First-principles data

## monoclinic barium magnesium carbonate (P2₁/m)
r²SCAN results
magnetic moment: 0.00 μB per formula unit

## trigonal Cu₂PtMn₃Sb₃ (P3m1)
r²SCAN results
remark: another spin order may be lower
magnetic moment: 13.60 μB per formula unit

## tetragonal Sc₂S (P4/nmm)
r²SCAN results
remark: the magnetic order is undecided
total spin moment: 0.00 μB per formula unit

## orthorhombic Al₇Cr (Cmmm)
r²SCAN results
total magnetic moment: 0.00 μB per formula unit

## orthorhombic MoTiV₂S₈ (Pmm2)
HSE06+D3(BJ) results
remark: another spin order may be lower
net magnetic moment: 1.84 μB per formula unit

## rhombohedral PbAgKF₆ (R3)
r²SCAN results
net moment: 0.00 μB/formula unit

## orthorhombic SnSr₂ (Pnma)
r2SCAN+rVV10 results
total magnetic moment: 0.00 μB per formula unit

## tetragonal Al₄La₃SrO₁₂ (P4/mmm)
r2SCANh results
total spin moment: 0.00 μB per formula unit

## hexagonal InPtPr (P6̄2m)
r²SCAN results
remark: 4f moments left out
total magnetic moment: 0.00 μB per formula unit

## FeCoPd2 (Cm)
r²SCAN results
total magnetization per formula unit: 5.8 μ_B

## tetragonal InPt₆Mo (P4/mmm)
r²SCAN results
magnetic moment: 1.10 μB per formula unit

## monoclinic Fe₂Mg₅H₁₂ (Cm)
r²SCAN results
total spin moment: 0.00 μB per formula unit

## Fe2O3 (C2/m)
HSE results
net magnetic moment: 0.00 μB per formula unit

## tetragonal Al₁₉Cu₆S₃₂ (P4̄2m)
r²SCAN results
remark: the magnetic order is undecided
total spin moment per formula unit: 0.99 μB

## tetragonal V₅Ge₃ (I4/mcm)
r²SCAN results
total magnetization per formula unit: 0.00 μ_B

## tetragonal In₃Hg₂Ag₃Te₈ (P4̄)
r2SCANh results
total magnetic moment: 0.00 μB per formula unit